{"formula": "PdTeS", "sg": "Pca21", "xc": "r2SCAN", "atomic volume [Å³/atom]": 24.8}
{"formula": "TlGaSe2", "sg": "I4/mcm", "xc": "PBEsol", "elastic constant C44 [GPa]": 14.86, "largest normal-mode wavenumber at the simulation cell's Brillouin-zone center [cm-1]": 267.4, "Poisson's ratio (Voigt–Reuss–Hill average)": 0.287, "aggregate compressional wave velocity VP [km/s]": 2.778, "transverse sound velocity vt of the polycrystalline aggregate [km/s]": 1.518, "θD from elastic constants [K]": 171.7}
{"formula": "Nb2CN", "sg": "P4/mmm, No. 123", "xc": "r2SCAN, for the best-conducting or the mean polarisation", "remark": "above a zero of ε1 at 3.06 eV that is too damped to count", "lowest plasmon energy for the electric field along the most conductive direction or averaged over directions [eV]": 17.62}
{"formula": "TiTcOsSb", "sg": "P4/nmm, No. 129", "xc": "r2SCAN+rVV10", "atomic volume [Å³/atom]": 15.4}